Calculated properties

Li₂AgP₂O₇ (space group #15) | r2SCAN meta-GGA | n-type DOS effective mass 10 m_0 | electron effective density of states (Nc) at 300 K 8.2e+20 per cm³ | CB1–CB2 separation within the CBM spin channel 3.46 eV | hole effective mass 21 m_0 | hole density-of-states effective mass 12 m_0 | Nv at 300 K 1.1e+21 per cm³
BaCaZnSb2 (space group Cmc21) | r²SCAN+rVV10 | n-type DOS effective mass 0.40 m_0 | electron effective density of states (Nc) at 300 K 6.3e+18 per cm³ | CB1–CB2 separation 1.26 eV | hole effective mass 0.37 m_0 | hole density-of-states effective mass 0.68 m_0 | Nv at 300 K 1.4e+19 per cm³
CaCuP₂O₇ (space group #2) | r2SCAN meta-GGA | n-type DOS effective mass 28 m_0 | electron effective density of states (Nc) at 300 K 3.6e+21 per cm³ | CB1–CB2 separation within the CBM spin channel 0.00 eV | hole effective mass 27 m_0 | hole density-of-states effective mass 15 m_0 | Nv at 300 K 1.5e+21 per cm³
P2O5 (space group Fdd2) | r2SCAN meta-GGA | n-type DOS effective mass 0.55 m_0 | electron effective density of states (Nc) at 300 K 1e+19 per cm³ | CB1–CB2 separation 1.61 eV | hole effective mass 9.7 m_0 | hole density-of-states effective mass 9.2 m_0 | Nv at 300 K 7.1e+20 per cm³
ReO3-type MoO₃ (space group #221) | r2SCAN meta-GGA | n-type DOS effective mass 1.9 m_0 | electron effective density of states (Nc) at 300 K 6.8e+19 per cm³ | CB1–CB2 separation 0.00 eV | hole effective mass 1.9 m_0 | hole density-of-states effective mass 10 m_0 | Nv at 300 K 8.3e+20 per cm³
NaBa₃RuO₆ (space group #167) | r2SCAN meta-GGA | n-type DOS effective mass 18 m_0 | electron effective density of states (Nc) at 300 K 1.9e+21 per cm³ | CB1–CB2 separation within the CBM spin channel 0.00 eV | hole effective mass 16 m_0 | hole density-of-states effective mass 20 m_0 | Nv at 300 K 2.3e+21 per cm³
C₇H₁₂Ag₃N₃O₆S (space group #2) | r²SCAN+rVV10 | n-type DOS effective mass 5.9 m_0 | electron effective density of states (Nc) at 300 K 3.6e+20 per cm³ | CB1–CB2 separation 0.03 eV | hole effective mass 2.9 m_0 | hole density-of-states effective mass 3.7 m_0 | Nv at 300 K 1.8e+20 per cm³
Na4CuAgAs2 (space group C2/m) | r2SCAN meta-GGA | n-type DOS effective mass 0.86 m_0 | electron effective density of states (Nc) at 300 K 2e+19 per cm³ | CB1–CB2 separation 0.01 eV | hole effective mass 0.63 m_0 | hole density-of-states effective mass 1.0 m_0 | Nv at 300 K 2.6e+19 per cm³
Tl2SnS3 (space group C2/m) | r²SCAN+rVV10 | n-type DOS effective mass 0.80 m_0 | electron effective density of states (Nc) at 300 K 1.8e+19 per cm³ | CB1–CB2 separation 0.10 eV | hole effective mass 0.36 m_0 | hole density-of-states effective mass 0.42 m_0 | Nv at 300 K 6.7e+18 per cm³
TlPrTe₂ (space group #166) | r²SCAN+rVV10 | n-type DOS effective mass 2.0 m_0 | electron effective density of states (Nc) at 300 K 6.9e+19 per cm³ | CB1–CB2 separation 0.98 eV | hole effective mass 0.23 m_0 | hole density-of-states effective mass 0.22 m_0 | Nv at 300 K 2.5e+18 per cm³
K3CuPd2F9 (space group C2/m) | r2SCAN meta-GGA | n-type DOS effective mass 3.5 m_0 | electron effective density of states (Nc) at 300 K 1.6e+20 per cm³ | CB1–CB2 separation within the CBM spin channel 0.33 eV | hole effective mass 1.3 m_0 | hole density-of-states effective mass 2.2 m_0 | Nv at 300 K 8.3e+19 per cm³
ZrBr₂Cl₂ (space group #13) | r²SCAN+rVV10 | n-type DOS effective mass 6.6 m_0 | electron effective density of states (Nc) at 300 K 4.3e+20 per cm³ | CB1–CB2 separation 0.00 eV | hole effective mass 1.5 m_0 | hole density-of-states effective mass 2.6 m_0 | Nv at 300 K 1e+20 per cm³